Calculated properties

Task: estimate the r2SCAN meta-GGA result for Ca2MgPt7P3 (I-4m2).
Answer: mean net atomic charge of Ca from Bader analysis 1.45 e, mean net atomic charge of Mg from Bader analysis 1.66 e, mean net atomic charge of Pt from Bader analysis -0.61 e and mean net atomic charge of P from Bader analysis -0.09 e

Task: estimate the r2SCAN meta-GGA result for Ta2Rh5Al (Pbam).
Answer: mean net atomic charge of Ta from Bader analysis 1.55 e, mean net atomic charge of Rh from Bader analysis -1.02 e and mean net atomic charge of Al from Bader analysis 2.00 e

Task: estimate the r2SCAN meta-GGA result for Ti2Co (Fd-3m, #227).
Answer: mean net atomic charge of Ti from Bader analysis 0.97 e and mean net atomic charge of Co from Bader analysis -1.95 e

Q: What does r2SCAN+U give for Tl2CuF4 (I4/mmm, #139)?
A: The mean net atomic charge of Tl from Bader analysis is 0.87 e, the mean net atomic charge of Cu from Bader analysis is 1.42 e and the mean net atomic charge of F from Bader analysis is -0.79 e.

Q: What does r2SCAN meta-GGA give for Zr5B6 (Cmmm)?
A: The mean net atomic charge of Zr from Bader analysis is 1.37 e and the mean net atomic charge of B from Bader analysis is -1.14 e.

Task: estimate the r2SCAN+rVV10 result for KTe6 (C2/c, #15).
Answer: mean net atomic charge of K from Bader analysis 0.81 e and mean net atomic charge of Te from Bader analysis -0.13 e

Task: estimate the r2SCAN+rVV10 result for Rb2CeAcTe4 (P2/m, #10).
Answer: mean net atomic charge of Rb from Bader analysis 0.78 e, mean net atomic charge of Ce from Bader analysis 1.74 e, mean net atomic charge of Ac from Bader analysis 1.92 e and mean net atomic charge of Te from Bader analysis -1.31 e

Task: estimate the r2SCAN meta-GGA result for Co2NiGa (Cmcm, #63).
Answer: mean net atomic charge of Co from Bader analysis 0.02 e, mean net atomic charge of Ni from Bader analysis -0.32 e and mean net atomic charge of Ga from Bader analysis 0.27 e

Q: What does r2SCAN+rVV10 give for BaAuSb2 (Cmcm, #63)?
A: The mean net atomic charge of Ba from Bader analysis is 1.33 e, the mean net atomic charge of Au from Bader analysis is -0.76 e and the mean net atomic charge of Sb from Bader analysis is -0.28 e.

Task: estimate the r2SCAN meta-GGA result for VNi3Ga2 (P4/mmm, #123).
Answer: mean net atomic charge of V from Bader analysis 0.99 e, mean net atomic charge of Ni from Bader analysis -0.54 e and mean net atomic charge of Ga from Bader analysis 0.31 e

Task: estimate the r2SCAN meta-GGA result for LaNiP (P63/mmc, #194).
Answer: mean net atomic charge of La from Bader analysis 1.55 e, mean net atomic charge of Ni from Bader analysis -0.32 e and mean net atomic charge of P from Bader analysis -1.24 e

Task: estimate the r2SCAN meta-GGA result for ZrTi2Cu (P4/mmm, #123).
Answer: mean net atomic charge of Zr from Bader analysis 0.13 e, mean net atomic charge of Ti from Bader analysis 0.67 e and mean net atomic charge of Cu from Bader analysis -1.32 e

Q: What does r2SCAN meta-GGA give for RbCu2VS4 (Ama2, #40)?
A: The mean net atomic charge of Rb from Bader analysis is 0.86 e, the mean net atomic charge of Cu from Bader analysis is 0.53 e, the mean net atomic charge of V from Bader analysis is 1.53 e and the mean net atomic charge of S from Bader analysis is -0.86 e.

Q: What does r2SCAN meta-GGA give for Nb3MoMn8 (P1, #1)?
A: The mean net atomic charge of Nb from Bader analysis is 0.71 e, the mean net atomic charge of Mo from Bader analysis is -0.11 e and the mean net atomic charge of Mn from Bader analysis is -0.25 e.

Task: estimate the r2SCAN+rVV10 result for Ba2PbB2S6 (C2/m, #12).
Answer: mean net atomic charge of Ba from Bader analysis 1.54 e, mean net atomic charge of Pb from Bader analysis 1.11 e, mean net atomic charge of B from Bader analysis 1.77 e and mean net atomic charge of S from Bader analysis -1.29 e

Q: What does r2SCAN meta-GGA give for Ba2Pd6AlAs (R-3m)?
A: The mean net atomic charge of Ba from Bader analysis is 1.34 e, the mean net atomic charge of Pd from Bader analysis is -0.70 e, the mean net atomic charge of Al from Bader analysis is 1.81 e and the mean net atomic charge of As from Bader analysis is -0.28 e.

Q: What does r2SCAN+rVV10 give for Cs2Cu2NpSe4 (C2/m)?
A: The mean net atomic charge of Cs from Bader analysis is 0.77 e, the mean net atomic charge of Cu from Bader analysis is 0.38 e, the mean net atomic charge of Np from Bader analysis is 1.85 e and the mean net atomic charge of Se from Bader analysis is -1.03 e.

Task: estimate the r2SCAN meta-GGA result for GdBiO4 (C2/c).
Answer: mean net atomic charge of Gd from Bader analysis 2.23 e, mean net atomic charge of Bi from Bader analysis 2.56 e and mean net atomic charge of O from Bader analysis -1.20 e

Task: estimate the r2SCAN meta-GGA result for NiCu5Zn (Cm).
Answer: mean net atomic charge of Ni from Bader analysis -0.11 e, mean net atomic charge of Cu from Bader analysis -0.03 e and mean net atomic charge of Zn from Bader analysis 0.26 e

Q: What does r2SCAN meta-GGA give for BaAg2 (I41/amd, #141)?
A: The mean net atomic charge of Ba from Bader analysis is 1.28 e and the mean net atomic charge of Ag from Bader analysis is -0.64 e.

Q: What does r2SCAN meta-GGA give for LiCaGaP2 (C2/m, #12)?
A: The mean net atomic charge of Li from Bader analysis is 0.86 e, the mean net atomic charge of Ca from Bader analysis is 1.46 e, the mean net atomic charge of Ga from Bader analysis is 0.80 e and the mean net atomic charge of P from Bader analysis is -1.56 e.

Task: estimate the r2SCAN meta-GGA result for LaRuSn (Pnma, #62).
Answer: mean net atomic charge of La from Bader analysis 1.22 e, mean net atomic charge of Ru from Bader analysis -1.07 e and mean net atomic charge of Sn from Bader analysis -0.15 e

Q: What does r2SCAN meta-GGA give for SrCaSi2 (Pmc21)?
A: The mean net atomic charge of Sr from Bader analysis is 1.27 e, the mean net atomic charge of Ca from Bader analysis is 1.34 e and the mean net atomic charge of Si from Bader analysis is -1.30 e.

Q: What does r2SCAN+rVV10 give for C12H24Cl2CuN4O18Sr2 (P-1)?
A: The mean net atomic charge of Cl from Bader analysis is -0.74 e.